When NiRhGa [C2/m] is calculated with r2SCAN, the E_f is -0.4 eV/atom. When In₂PtSr [Cmcm] is calculated with r2SCAN+rVV10, the E_f is -0.8 eV/atom. We ran r2SCAN on a substitutionally disordered alloy of Mg₂Ge₀.₈₈₆Si₀.₁₁₄ [Fm3̄m] and found that its E_f is -0.3 eV/atom. When B1 lanthanum phosphide is calculated with optB86b-vdW, the E_f is -1.6 eV/atom. Experimentally, LaP (Fm-3m) has a formation enthalpy of -72.2 kcal/mol (NaCl type). When ScNi3Ge2 [P63/mmc] is calculated with r2SCAN, the E_f is -0.5 eV/atom. We ran SOGGA on Sc4SbTe2Se [I4/mmm] and found that its E_f is -1.2 eV/atom. When YRb₄I₇ [C2/m] is calculated with r2SCAN+rVV10, the E_f is -1.6 eV/atom. We ran r2SCAN on orthorhombic perovskite lanthanum yttrium oxide and found that its E_f is -3.8 eV/atom.